Calculated properties

When face-centered cubic titanium is calculated with RPBE, the unit cell volume (4 atoms) is 71.21 Å³.
When HfNbP (P-62m) is calculated with PET-MAD-S 1.6 (machine-learned potential), the unit cell volume (Z = 3) is 150.4 Å³.
We ran r2SCAN+rVV10 on SnCaS2 (P4/mmm) and found that its unit cell volume is 94.18 Å³ and its number of atoms in the cell is 4.
When CrMgO2 (P4/mmm) is calculated with PBEsol (remark: not the ground state), the unit cell volume (Z = 1) is 38.44 Å³.
When TiCu2Ge (P4/mmm) is calculated with rev-vdW-DF2, the unit cell volume (4 atoms) is 55.78 Å³.
We ran r2SCAN0 on Mg16YSi7O31F (R3m) and found that its unit cell volume (hexagonal axes, 168 atoms) is 1604 Å³ and its volume per atom is 9.550 Å³.
When GaBAsSb (P3m1) is calculated with PET-MAD-S 1.6 (machine-learned potential), the unit cell volume (12 atoms) is 246.6 Å³.
We ran PET-OMat-S (machine-learned potential) on CuZrP2 (P4/nmm) and found that its unit cell volume (Z = 2) is 120.3 Å³.